Calculated properties

Q: What does r2SCAN give for tetragonal PdPt$_6$Sn (space group No. 123)?
A: The states at the Fermi level per eV per atom of its element (Pd 4d) is 0.90, the states at the Fermi level per eV per atom of its element (Pt 5d) is 1.09, the states at the Fermi level per eV per atom of its element (Sn 5s) is 0.12 and the states at the Fermi level per eV per atom of its element (Sn 5p) is 0.11.

Q: What does r2SCAN give for orthorhombic V$_3$C (space group No. 63)?
A: The states at the Fermi level per eV per atom of its element (V 3d) is 0.57 and the states at the Fermi level per eV per atom of its element (C 2p) is 0.038.

Q: What does r2SCAN give for cubic TiVWMo (space group No. 216)?
A: The states at the Fermi level per eV per atom of its element (Ti 3d) is 0.83, the states at the Fermi level per eV per atom of its element (V 3d) is 0.95, the states at the Fermi level per eV per atom of its element (W 5d) is 0.43 and the states at the Fermi level per eV per atom of its element (Mo 4d) is 0.49.

Q: What does r²SCAN+rVV10 give for monoclinic Ba$_2$GeSbAs (space group No. 11)?
A: The states at the Fermi level per eV per atom of its element (As 4p) is 0.080.

Q: What does r2SCAN give for monoclinic Cu$_2$Zn$_8$Ga (space group No. 12)?
A: The states at the Fermi level per eV per atom of its element (Cu 3d) is 0.043, the states at the Fermi level per eV per atom of its element (Zn 3d) is 0.005, the states at the Fermi level per eV per atom of its element (Ga 4s) is 0.044 and the states at the Fermi level per eV per atom of its element (Ga 4p) is 0.28.

Q: What does r2SCAN give for hexagonal Sc$_{10}$Ga$_3$Te$_3$ (space group No. 189)?
A: The states at the Fermi level per eV per atom of its element (Sc 3d) is 0.80, the states at the Fermi level per eV per atom of its element (Ga 4s) is 0.004, the states at the Fermi level per eV per atom of its element (Ga 4p) is 0.11, the states at the Fermi level per eV per atom of its element (Te 5s) is 0.005 and the states at the Fermi level per eV per atom of its element (Te 5p) is 0.036.